DFT results

r²SCAN+rVV10 run on monoclinic Nb2 Pd1 Se6 [No. 12] finished: calculated band gap = 0.0 eV
hybrid DFT (HSE06) run on NaCuZnSnSe4 [I-4] finished: calculated band gap = 1.3 eV